Ba-Ca-Au-Zn compound Ba3Ca2Au4Zn2 (P-3m1, #164) | DFT-r2SCAN | elastic stiffness C11 54.3 GPa | elastic stiffness C12 36.7 GPa | elastic stiffness C13 28.3 GPa | elastic stiffness C33 40.8 GPa | elastic stiffness C44 15.6 GPa | elastic stiffness C14 0.6 GPa
Pd3Sb (palladium antimonide) (Pmmn, #59) | DFT-r2SCAN (remark: elastically unstable) | elastic stiffness C44 25.7 GPa | elastic stiffness C55 -23.1 GPa | elastic stiffness C66 35.8 GPa
Ni-Al compound Ni7Al (Fm-3m, #225) | DFT-r2SCAN | elastic stiffness C11 270 GPa | elastic stiffness C12 158 GPa | elastic stiffness C44 142 GPa
full-Heusler GaRu2V | DFT-r2SCAN | elastic stiffness C11 435 GPa | elastic stiffness C12 174 GPa | elastic stiffness C44 132 GPa
SnTaS2 (tin tantalum sulfide) (P6_3/mmc, #194) | DFT-r2SCAN | elastic stiffness C11 169 GPa | elastic stiffness C12 53.8 GPa | elastic stiffness C13 20.1 GPa | elastic stiffness C33 189 GPa | elastic stiffness C44 11.2 GPa
BiCuPdSe3 (bismuth copper palladium selenide) (P2_12_12_1, #19) | DFT-r2SCAN | elastic stiffness C11 48.8 GPa | elastic stiffness C12 35.2 GPa | elastic stiffness C13 42.8 GPa | elastic stiffness C22 76.6 GPa | elastic stiffness C23 39.0 GPa | elastic stiffness C33 80.6 GPa
sphene (calcium titanosilicate) (C2/c, #15) | DFT-r2SCAN | elastic stiffness C46 25.4 GPa
C12H9GdN2O8 (Cc, #9) | r²SCAN+rVV10 | elastic stiffness C46 -4.3 GPa
Ba11Ta6S26 (barium tantalum sulfide) (P1, #1) | r²SCAN+rVV10 | elastic stiffness C11 66.6 GPa | elastic stiffness C12 27.3 GPa | elastic stiffness C13 22.4 GPa | elastic stiffness C22 57.4 GPa | elastic stiffness C23 28.1 GPa | elastic stiffness C33 101 GPa
La-Ag-In compound LaAg4In2 (I4/mmm, #139) | DFT-r2SCAN | elastic stiffness C11 135 GPa | elastic stiffness C12 62.0 GPa | elastic stiffness C13 45.9 GPa | elastic stiffness C33 144 GPa | elastic stiffness C44 23.7 GPa | elastic stiffness C66 22.1 GPa
Ba2VN3 (barium vanadium nitride) (Cmce, #64) | DFT-r2SCAN | elastic stiffness C44 24.0 GPa | elastic stiffness C55 41.9 GPa | elastic stiffness C66 16.6 GPa
Tm-Al compound TmAl (Pbcm, #57) | DFT-r2SCAN | elastic stiffness C11 150 GPa | elastic stiffness C12 40.3 GPa | elastic stiffness C13 26.7 GPa | elastic stiffness C22 151 GPa | elastic stiffness C23 37.9 GPa | elastic stiffness C33 139 GPa